Simulation summary

## Gd2MoRu3 in P6_3/mmc
r2SCAN results
net magnetic moment: 13.85 μB per formula unit